DFT results

trigonal SrZnAsO [P-3m1, no. 164] (T = 300 K) was studied in r2SCAN, where its lattice thermal conductivity equals 8.3 W/(m K), its isotopically pure lattice thermal conductivity equals 8.4 W/(m K), its lattice thermal conductivity in 100 nm grains equals 4.7 W/(m K), its lattice thermal diffusivity equals 4.3 mm²/s, its isochoric heat capacity equals 1.92 MJ/(m³ K) and its heat capacity weighted anharmonic linewidth percent of frequency equals 2.1.